Calculated properties

Formula, Symmetry, Functional, Result
Ruddlesden-Popper Sr2HfO4, "I4/mmm, No. 139", HSE06 hybrid DFT, unit cell volume 213.2 Å³; number of atoms in the cell 14
Cs4Ca4AsPSb2, "Ama2, No. 40", r2SCAN meta-GGA, unit cell volume (48 atoms) 1927 Å³; volume per atom 40.14 Å³
LaCu2Ga2, P4/nmm, r2SCAN meta-GGA, unit cell volume (Z = 2) 183.2 Å³
LuScN2, "R-3m, No. 166", HSE06 hybrid DFT, unit cell volume (hexagonal axes) 148.4 Å³; number of atoms in the cell 12